MS0 predicts that the rubidium potassium lanthanum iodide RbK₂LaI₆ [R3, #146] has a cell volume (hexagonal axes) of 1567 Å³ and a number of formula units Z of 3.